| compound | space group | functional | result |
|---|---|---|---|
| LiLu2Pd | Fm-3m, no. 225 | DFT (r2SCAN) | volume of the unit cell (16 atoms) 330.9 Å³; volume per atom 20.68 Å³ |
| Pa3Ni4Si4 | Immm, no. 71 | DFT (r2SCAN) | volume of the conventional unit cell (22 atoms) 358.8 Å³ |
| HoVO4 | I41/a | hybrid DFT (HSE06) | cell volume V 278.2 Å³; number of atoms in the cell 24 |
| bismuth oxytelluride | I4/mmm, no. 139 | TM | cell volume V 199.7 Å³; number of formula units Z 2; volume per atom 19.97 Å³ |
| K2TeO2F4 | I4/m, no. 87 | DFT (r2SCAN) | unit-cell volume (Z = 2) 307.4 Å³ |
| Ti5Mo | P-1, no. 2 | PET-MAD-S 1.6 (machine-learned potential) | unit cell volume (6 atoms) 101.5 Å³ |
| La2RuAuC | P4/mmm, no. 123 | DFT (r2SCAN) | conventional cell volume (5 atoms) 110.9 Å³; volume per atom 22.17 Å³ |
| WSTe | Amm2, no. 38 | rev-vdW-DF2 | cell volume V 256.6 Å³; number of atoms in the cell 12; volume per atom 21.38 Å³ |